Computed values

Crystal; Symmetry; Theory; Result
gold antimonide (Au3Sb); Pm-3m; DFT (r2SCAN); V_zz at the Sb nucleus 0.00 ×10²¹ V/m²
ZnF2·2H2O; C2/m; r2SCAN+rVV10; "V_zz at the Zn nucleus -4.58 ×10²¹ V/m²; electric field gradient asymmetry η at the zinc nucleus 0.73; Zn NQCC (absolute value) 13.5 MHz; highest Zn NQR frequency 3.73 MHz; V_zz at the O nucleus -15.5 ×10²¹ V/m²; electric field gradient asymmetry η at the oxygen nucleus 0.53"
Sc5Mg4Ag; P4/mmm; DFT (r2SCAN); "V_zz at the Ag nucleus -3.19 ×10²¹ V/m²; electric field gradient asymmetry η at the silver nucleus 0.00"
lithium yttrium copper phosphide (LiYCu2P2); P-3m1; DFT (r2SCAN); "V_zz at the Li nucleus 0.03 ×10²¹ V/m²; V_zz at the Y nucleus 0.17 ×10²¹ V/m²; electric field gradient asymmetry η at the yttrium nucleus 0.00; V_zz at the Cu nucleus 3.62 ×10²¹ V/m²; electric field gradient asymmetry η at the copper nucleus 0.00; Cu NQCC (absolute value) 19.2 MHz"
intermetallic PdCuAg; Cmcm; DFT (r2SCAN); "V_zz at the Pd nucleus -2.80 ×10²¹ V/m²; electric field gradient asymmetry η at the palladium nucleus 0.03; Pd NQCC (absolute value) 44.6 MHz; highest Pd NQR frequency 13.4 MHz; V_zz at the Cu nucleus 1.53 ×10²¹ V/m²; electric field gradient asymmetry η at the copper nucleus 0.08"
aluminum rubidium sulfate; P-3m1; DFT (r2SCAN); "V_zz at the Rb nucleus 2.60 ×10²¹ V/m²; electric field gradient asymmetry η at the rubidium nucleus 0.00; Rb NQCC (absolute value) 8.39 MHz; highest Rb NQR frequency 4.20 MHz; V_zz at the Al nucleus 0.37 ×10²¹ V/m²; electric field gradient asymmetry η at the aluminum nucleus 0.00"
Rb2MnGeBr6; Fm-3m; r2SCAN+U+rVV10; "V_zz at the Rb nucleus 0.00 ×10²¹ V/m²; V_zz at the Mn nucleus 0.00 ×10²¹ V/m²; V_zz at the Ge nucleus -0.162 ×10²¹ V/m²; electric field gradient asymmetry η at the germanium nucleus 0.00; Ge NQCC (absolute value) 0.768 MHz; highest Ge NQR frequency 0.128 MHz"
intermetallic BaRhSn; C2/m; DFT (r2SCAN); "V_zz at the Sn nucleus 19.0 ×10²¹ V/m²; electric field gradient asymmetry η at the tin nucleus 0.91"
intermetallic SrAuZn2Sn; Imm2; DFT (r2SCAN); "V_zz at the Sr nucleus 4.10 ×10²¹ V/m²; electric field gradient asymmetry η at the strontium nucleus 0.07; Sr NQCC (absolute value) 30.2 MHz; highest Sr NQR frequency 5.03 MHz; V_zz at the Sn nucleus -8.11 ×10²¹ V/m²; electric field gradient asymmetry η at the tin nucleus 0.89"
rhodium sulfide (Rh3S4); Fd-3m; DFT (r2SCAN); "V_zz at the S nucleus 2.53 ×10²¹ V/m²; electric field gradient asymmetry η at the sulfur nucleus 0.00; S NQCC (absolute value) 4.24 MHz; highest S NQR frequency 2.12 MHz"
Cs3Tl(SeO4)2; P-3m1; DFT (r2SCAN); "V_zz at the Tl nucleus 0.45 ×10²¹ V/m²; electric field gradient asymmetry η at the thallium nucleus 0.00; V_zz at the Se nucleus -2.50 ×10²¹ V/m²; electric field gradient asymmetry η at the selenium nucleus 0.00"
Cs2Rb2OI2; I4/mmm; r2SCAN+rVV10; "V_zz at the I nucleus -1.99 ×10²¹ V/m²; electric field gradient asymmetry η at the iodine nucleus 0.00; I NQCC (absolute value) 33.2 MHz; highest I NQR frequency 9.95 MHz"
Mg3(TeO3)2Cl2; C2/m; r2SCAN+rVV10; "V_zz at the Te nucleus -46.4 ×10²¹ V/m²; electric field gradient asymmetry η at the tellurium nucleus 0.16; V_zz at the Cl nucleus -1.85 ×10²¹ V/m²; electric field gradient asymmetry η at the chlorine nucleus 0.51; Cl NQCC (absolute value) 3.66 MHz; highest Cl NQR frequency 1.91 MHz"
ordered CuIn0.5Ga0.5Se2; I-4; DFT (r2SCAN); "V_zz at the In nucleus -1.02 ×10²¹ V/m²; electric field gradient asymmetry η at the indium nucleus 0.00; In NQCC (absolute value) 19.0 MHz; highest In NQR frequency 3.17 MHz; V_zz at the Ga nucleus 0.37 ×10²¹ V/m²; electric field gradient asymmetry η at the gallium nucleus 0.00"
Ti2FeCoIr2In2; P-4m2; DFT (r2SCAN); "V_zz at the Ti nucleus -0.49 ×10²¹ V/m²; electric field gradient asymmetry η at the titanium nucleus 0.91; Ti NQCC (absolute value) 2.92 MHz; highest Ti NQR frequency 0.570 MHz; electric field gradient asymmetry η at the iron nucleus 0.48"
intermetallic La3Pd2CuAl3; P-62m; DFT (r2SCAN); "V_zz at the La nucleus 11.1 ×10²¹ V/m²; electric field gradient asymmetry η at the lanthanum nucleus 0.88; La NQCC (absolute value) 55.2 MHz; highest La NQR frequency 10.9 MHz; V_zz at the Pd nucleus 15.9 ×10²¹ V/m²; electric field gradient asymmetry η at the palladium nucleus 0.00"
intermetallic La6RuRh2Pt; R3; DFT (r2SCAN); "V_zz at the Ru nucleus -5.08 ×10²¹ V/m²; electric field gradient asymmetry η at the ruthenium nucleus 0.00; Ru NQCC (absolute value) 56.6 MHz; highest Ru NQR frequency 17.0 MHz"
Ba2Pt6GeSb; R-3m; DFT (r2SCAN); "V_zz at the Ba nucleus -6.77 ×10²¹ V/m²; electric field gradient asymmetry η at the barium nucleus 0.00; Ba NQCC (absolute value) 38.7 MHz; highest Ba NQR frequency 19.3 MHz; V_zz at the Ge nucleus -10.6 ×10²¹ V/m²; electric field gradient asymmetry η at the germanium nucleus 0.00"
niobium molybdenum oxide (NbMoO4); Cmmm; r2SCAN+U; "V_zz at the Nb nucleus -12.8 ×10²¹ V/m²; electric field gradient asymmetry η at the niobium nucleus 0.65; Nb NQCC (absolute value) 98.8 MHz; highest Nb NQR frequency 15.9 MHz; V_zz at the Mo nucleus 4.59 ×10²¹ V/m²; electric field gradient asymmetry η at the molybdenum nucleus 0.03"
potassium gallium hafnium chloride (KGaHfCl6); P-31c; r2SCAN+rVV10; "V_zz at the Cl nucleus 7.22 ×10²¹ V/m²; electric field gradient asymmetry η at the chlorine nucleus 0.43; Cl NQCC (absolute value) 14.3 MHz; highest Cl NQR frequency 7.35 MHz"
NiRhAs6; C2/m; DFT (r2SCAN); "V_zz at the Ni nucleus -1.79 ×10²¹ V/m²; electric field gradient asymmetry η at the nickel nucleus 0.88; Ni NQCC (absolute value) 7.02 MHz; highest Ni NQR frequency 3.94 MHz; V_zz at the Rh nucleus -1.94 ×10²¹ V/m²; electric field gradient asymmetry η at the rhodium nucleus 0.33"
InGeTe3; P-31m; r2SCAN+rVV10; "V_zz at the In nucleus -1.14 ×10²¹ V/m²; electric field gradient asymmetry η at the indium nucleus 0.00; In NQCC (absolute value) 21.3 MHz; highest In NQR frequency 3.55 MHz; V_zz at the Ge nucleus -4.78 ×10²¹ V/m²; electric field gradient asymmetry η at the germanium nucleus 0.00"
lithium thallium manganese bromide (LiTl3Mn2Br9); P-3m1; r2SCAN+U+rVV10; "V_zz at the Li nucleus 0.00 ×10²¹ V/m²; V_zz at the Mn nucleus 0.33 ×10²¹ V/m²; electric field gradient asymmetry η at the manganese nucleus 0.00; Mn NQCC (absolute value) 2.61 MHz; highest Mn NQR frequency 0.782 MHz"
intermetallic Na2CaMgBi2; Pmc2_1; r2SCAN+rVV10; "V_zz at the Ca nucleus 0.85 ×10²¹ V/m²; electric field gradient asymmetry η at the calcium nucleus 0.30; Ca NQCC (absolute value) 0.838 MHz; highest Ca NQR frequency 0.178 MHz; V_zz at the Mg nucleus 0.83 ×10²¹ V/m²; electric field gradient asymmetry η at the magnesium nucleus 0.90"